compound	symmetry	functional	result
GaSrS3	P-1, triclinic	DFT (r2SCAN)	unit cell volume 236.5 Å³; number of atoms in the cell 10; volume per atom 23.65 Å³
ZnCd2Se3	Cc, monoclinic	DFT (PBEsol)	unit cell volume 624.8 Å³; number of formula units Z 4
Fe2RhBO6	Pnma	r²SCAN+U	unit cell volume (Z = 4) 388.4 Å³
zinc-blende GaN	F-43m	MACE-MPA-0+D3(BJ) (machine-learned potential)	unit cell volume 91.28 Å³; number of atoms in the cell 8
Hf3Si2	P4/mbm	B3LYP	unit cell volume (10 atoms) 185.1 Å³; volume per atom 18.51 Å³
GaIn4As5	I-4, tetragonal	rev-vdW-DF2	unit cell volume 567.4 Å³; number of formula units Z 2
Au3Ge	Pmmn, orthorhombic	AM05	unit cell volume (8 atoms) 137.2 Å³
Sr3GeO	Pnma	r²SCAN+rVV10	unit cell volume 508.4 Å³; number of formula units Z 4
HgAu2Te2	C2/m	r²SCAN+rVV10	unit cell volume 289.0 Å³; number of atoms in the cell 10; volume per atom 28.90 Å³
InBPSb	R3m, rhombohedral	PBEsol+D3(BJ)	unit cell volume (hexagonal axes) 255.2 Å³; number of atoms in the cell 12
VNbHf4C6	C2/m, monoclinic	SOGGA11	unit cell volume (24 atoms) 286.2 Å³
Pt6MgSc5	Immm, orthorhombic	DFT (r2SCAN)	unit cell volume (Z = 2) 417.8 Å³
Ir10WTa	C2/m, monoclinic	SevenNet-0 (machine-learned potential)	unit cell volume 358.2 Å³; number of formula units Z 2
Ni5VAs	P4/mmm, tetragonal	vdW-DF2	unit cell volume 94.06 Å³; number of formula units Z 1
GaInSe2	P-6m2, hexagonal	PET-OMAD-S+D3(BJ) (machine-learned potential)	unit cell volume (8 atoms) 201.2 Å³
SrAuP	I41md	r²SCAN+D3(BJ)	unit cell volume (Z = 4) 272.9 Å³